* CaZnSiGeN4 (space group I-4, No. 82), (001) plane strained biaxially by -1%: r2SCAN50 calculated smallest direct gap 7.029 eV